1. Sn<sub>5</sub>S<sub>2</sub>Te<sub>3</sub> (space group Cm), +2% biaxial strain in the (001) plane, other dimensions held: DFT (PBEsol) (remark: without LO-TO splitting) highest-frequency Γ mode without LO–TO splitting 205 cm-1
2. Sb<sub>5</sub>Ga<sub>3</sub>N<sub>4</sub>As<sub>4</sub> (space group R3m): PET-MAD-S 1.6 (machine-learned potential) (remark: without LO-TO splitting) highest-frequency Γ mode without LO–TO splitting 564 cm-1
3. ScAlN<sub>2</sub> (space group P-4m2): DFT (PBEsol) (remark: without LO-TO splitting) highest-frequency Γ mode without LO–TO splitting 653 cm-1
4. Cu<sub>2</sub>ZnSnTe<sub>2</sub>Se<sub>2</sub> (space group C2): r2SCAN+rVV10 (remark: without LO-TO splitting) highest-frequency Γ mode without LO–TO splitting 217 cm-1